Calculated properties

CAM-B3LYP run on zinc-blende BeSe (F-43m), -1.2% biaxial strain in the (111) plane finished: lowest optical phonon frequency at Γ (imaginary shown as negative) = 513.4 1/cm
hybrid DFT (HSE06) run on NiB (Cmcm), +1.5% shear strain between [010] and [100] finished: lowest optical phonon frequency at Γ (imaginary shown as negative) = 201.1 1/cm
AM05 run on La₃FeBi (R3m) finished: lowest optical phonon frequency at Γ (imaginary shown as negative) = 54.26 1/cm
DFT (r2SCAN) run on ScNiCoIn (F4̄3m) finished: lowest optical phonon frequency at Γ (imaginary shown as negative) = 159.4 1/cm
DFT (r2SCAN) run on Pt₂Cu₂InSn (I4mm) finished: lowest optical phonon frequency at Γ (imaginary shown as negative) = 75.25 1/cm
DFT (r2SCAN) run on SrCuTeF (P4/nmm), [100] axis strained uniaxially by +2.4% finished: lowest optical phonon frequency at Γ (imaginary shown as negative) = -28.22 1/cm, one-third of the trace of the high-frequency dielectric tensor = 6.060, isotropically averaged refractive index n(λ → ∞) = 2.462
HSE06+D3(BJ) run on TiPtS2Se2 (P-3m1) finished: lowest optical phonon frequency at Γ (imaginary shown as negative) = 43.32 1/cm
DFT (r2SCAN) run on Cs₂AuAs (Cmcm), at p = 6 GPa finished: lowest optical phonon frequency at Γ (imaginary shown as negative) = 47.48 1/cm